First-principles data

Compound & Symmetry & Case & Theory & Remark & Result \\
\hline
CoSiO3 & Pbca & - & r2SCAN+U & - & bulk elastic modulus 105 GPa \\
Sc2Ge & P4/nmm & (001) surface, 7.4 Å film & vdW-DF3-opt2 & doubtful: it includes the strain energy of another functional's geometry & surface energy γ 1.08 J/m^2 \\
rhombohedral ordered Mg$_{0.2}$Cd$_{0.2}$Zn$_{0.6}$S & R3m & - & r2SCAN & - & atomic volume 21.3 Å^3/atom \\
TaNb4CN4 & I4mm & - & r2SCAN+SOC & - & mean density of states in a window of roughly ±0.2 eV centred on E$_F$ 0.387 states/eV per atom \\
monoclinic AgNiF$_6$ & P2$_1$/c & - & r2SCAN+U & - & Ag phonon band center 197 cm^-1; Ni phonon band center 312 cm^-1; F phonon band center 291 cm^-1 \\
Zn5GaAl2 & Immm & - & r2SCAN & - & DOS at the Fermi level 0.31 per eV per atom \\
HfO6SnZr & No. 2 & - & r2SCAN+rVV10 & - & enthalpy of formation -3.15 eV per atom \\
MoCr3 & Cmcm & (221) surface, no spin & LDA & - & surface energy γ 3.42 J/m^2 \\
orthorhombic La$_2$Ni$_9$Al$_{16}$ & Immm & - & r2SCAN & - & n(Al 3p) per atom summed over filled states 2.3; centroid of the occupied Al 3p PDOS (E$_F$ = 0) -3.82 eV \\
Ba4PtCu3 & Pmm2 & - & r2SCAN & - & interband ε$_2$ at 0.5 eV 27; interband ε$_2$ at 0.75 eV 19; interband ε$_2$ at 1 eV 20; interband ε$_2$ at 1.25 eV 20; interband ε$_2$ at 1.5 eV 17; interband ε$_2$ at 2 eV 11 \\
Au2(Se2O5)(SeO3)2 & C2/c & interstitial H, in equilibrium with the phases into which the crystal would decompose & r2SCAN with HSE06 band edges & further charges may be stable & defect formation energy of the +1 charge state for E$_F$ at the valence band edge -1.22 eV; defect formation energy of the -1 charge state for E$_F$ at the valence band edge 3.94 eV \\
orthorhombic ScCuAl$_2$ & Cmcm & - & r2SCAN & metallic, and in good metals electrons carry most of the heat & Pugh ratio (K/G) 1.51; longitudinal speed of sound 6.90 km s⁻¹; shear-wave speed c$_s$ 4.09 km s⁻¹; average sound velocity 4.53 km s⁻¹; Debye temperature θ$_D$ 532 K; theoretical minimum κ$_L$ 1.3 W m⁻¹ K⁻¹ \\